DFT results

1. Co2Gd2B3C in P1, no. 1, 6 GPa: PBEsol maximum distance from Gd to its first-shell neighbors 3.069 Å, relative volume variation -3.633 %